First-principles data

[DFT-PBEsol] hexagonal Li₂NNi in P6/mmm: min ω_opt(Γ) = -209 cm-1, maximum phonon frequency ω_max at the Gamma point (no NAC) = 984 cm-1
[r2SCAN+rVV10] ThNCl in P4/nmm: min ω_opt(Γ) = 100 cm-1, top of the phonon spectrum at Γ with the LO–TO correction applied = 637 cm-1, smallest principal static dielectric constant = 11.68
[r2SCAN+rVV10] tetragonal AgCsTe in P4/nmm: min ω_opt(Γ) = 19 cm-1, top of the phonon spectrum at Γ with the LO–TO correction applied = 119 cm-1
[r2SCAN+rVV10] monoclinic HgPtS₂ in C2/m: min ω_opt(Γ) = 59 cm-1, top of the phonon spectrum at Γ with the LO–TO correction applied = 368 cm-1
[r2SCAN+rVV10] LiICl4 in P-1: min ω_opt(Γ) = 79 cm-1, top of the phonon spectrum at Γ with the LO–TO correction applied = 386 cm-1, combined spectral width of the hyperbolic regions = 249 cm-1, lowest IR-active phonon frequency = 92 cm-1
[r2SCAN+rVV10] monoclinic BBeF₅ in Cc: min ω_opt(Γ) = 37 cm-1, top of the phonon spectrum at Γ with the LO–TO correction applied = 1394 cm-1
[r2SCAN+rVV10] elpasolite F₆K₂NaSc: min ω_opt(Γ) = -68 cm-1, top of the phonon spectrum at Γ with the LO–TO correction applied = 595 cm-1
[r2SCAN+rVV10] monoclinic ordered ZnBr₃.₅Cl₀.₅ in C2/c: min ω_opt(Γ) = 4 cm-1, top of the phonon spectrum at Γ with the LO–TO correction applied = 311 cm-1
[r2SCAN+rVV10] monoclinic magnesium chlorite in C2/m: min ω_opt(Γ) = -161 cm-1, top of the phonon spectrum at Γ with the LO–TO correction applied = 946 cm-1
[r2SCAN+D4] Ga3AsO6 in Pm: min ω_opt(Γ) = 64 cm-1, top of the phonon spectrum at Γ with the LO–TO correction applied = 968 cm-1, smallest principal static dielectric constant = 10.48
[r2SCAN+D4] rhombohedral HoI₃O₉ in R-3: min ω_opt(Γ) = 57 cm-1, top of the phonon spectrum at Γ with the LO–TO correction applied = 862 cm-1, smallest principal static dielectric constant = 6.56
[r2SCAN+rVV10] AlF3 in P6/mmm: min ω_opt(Γ) = 148 cm-1, top of the phonon spectrum at Γ with the LO–TO correction applied = 813 cm-1
[r2SCAN+rVV10] rhombohedral LuSe₂Tl in R-3m: min ω_opt(Γ) = 43 cm-1, top of the phonon spectrum at Γ with the LO–TO correction applied = 201 cm-1, average frequency of the IR-active modes = 73 cm-1
[r2SCAN+rVV10] rhombohedral scandium iodate in R-3: min ω_opt(Γ) = 68 cm-1, top of the phonon spectrum at Γ with the LO–TO correction applied = 864 cm-1, smallest principal static dielectric constant = 6.58
[r2SCAN+rVV10] monoclinic BrCsI₆Rb₂ in Cm: min ω_opt(Γ) = 28 cm-1, top of the phonon spectrum at Γ with the LO–TO correction applied = 169 cm-1
[r2SCAN+rVV10] cubic beryllium telluride in F-43m: min ω_opt(Γ) = 462 cm-1, top of the phonon spectrum at Γ with the LO–TO correction applied = 502 cm-1
[r2SCAN+rVV10] rhombohedral Au₃K₃Sb₂ in R-3m: min ω_opt(Γ) = 36 cm-1, top of the phonon spectrum at Γ with the LO–TO correction applied = 198 cm-1
[r2SCAN+rVV10] In3Sn4P3S4 in R3m: min ω_opt(Γ) = 18 cm-1, top of the phonon spectrum at Γ with the LO–TO correction applied = 344 cm-1
[r2SCAN+rVV10] orthorhombic AgK₂NbS₄ in Fddd: min ω_opt(Γ) = -22 cm-1, top of the phonon spectrum at Γ with the LO–TO correction applied = 449 cm-1
[r2SCAN+rVV10] tetragonal sodium tetrachlorogallate in I-4: min ω_opt(Γ) = -40 cm-1, top of the phonon spectrum at Γ with the LO–TO correction applied = 395 cm-1
[r2SCAN+D4] monoclinic silver tricyanomethanide in P2₁/m: min ω_opt(Γ) = 18 cm-1, top of the phonon spectrum at Γ with the LO–TO correction applied = 2286 cm-1
[r2SCAN+rVV10] rhombohedral Ge₂I₂Te in R3m: min ω_opt(Γ) = 47 cm-1, top of the phonon spectrum at Γ with the LO–TO correction applied = 186 cm-1, average frequency of the IR-active modes = 70 cm-1
[r2SCAN+rVV10] Rb2KLuF6 in P21/c: min ω_opt(Γ) = 38 cm-1, top of the phonon spectrum at Γ with the LO–TO correction applied = 490 cm-1
[r2SCAN+rVV10] orthorhombic As₄Na₇Ta in Pmn2₁: min ω_opt(Γ) = 58 cm-1, frequency of the highest phonon mode = 269 cm-1
[r2SCAN+rVV10] orthorhombic CdK₂Sn₄ in Imm2: min ω_opt(Γ) = 33 cm-1, top of the phonon spectrum at Γ with the LO–TO correction applied = 180 cm-1
[r2SCAN+rVV10] orthorhombic BrSbTe in Pnma: min ω_opt(Γ) = 21 cm-1, top of the phonon spectrum at Γ with the LO–TO correction applied = 180 cm-1, average frequency of the IR-active modes = 49 cm-1
[r2SCAN+rVV10] beta-PbO in Pbcm: min ω_opt(Γ) = 57 cm-1, top of the phonon spectrum at Γ with the LO–TO correction applied = 534 cm-1, smallest principal static dielectric constant = 8.70
[r2SCAN+rVV10] rutile MgF2 in P42/mnm: min ω_opt(Γ) = 78 cm-1, top of the phonon spectrum at Γ with the LO–TO correction applied = 632 cm-1
[r2SCAN+rVV10] trigonal Au₃RbSe₂ in P-3m1: min ω_opt(Γ) = 41 cm-1, top of the phonon spectrum at Γ with the LO–TO correction applied = 248 cm-1
[r2SCAN+rVV10] HgPt4S5 in P2/c: min ω_opt(Γ) = 18 cm-1, top of the phonon spectrum at Γ with the LO–TO correction applied = 468 cm-1
[r2SCAN+rVV10] NaSc(SO4)2 in P3: min ω_opt(Γ) = 63 cm-1, top of the phonon spectrum at Γ with the LO–TO correction applied = 1360 cm-1
[r2SCAN+rVV10] rhombohedral Br₂CLa₂ in R-3m: min ω_opt(Γ) = -111 cm-1, top of the phonon spectrum at Γ with the LO–TO correction applied = 473 cm-1